Calculated properties

formula & symmetry & method & remark & energy relative to the I-42d ordering [meV/atom] \\
\hline
Hf2Pt2GaBi & Pmm2 & LC-ωPBE & doubtful: it includes the strain energy of another functional's geometry & -4.196 \\